Simulation summary

According to QSGW with the vertex, rhombohedral KYTe2 (space group R-3m) has a QP energy gap at the vertex-corrected QSGW level of 2.61 eV and a lowest direct QP bandgap (QSGW incl. vertex correction) of 3.64 eV.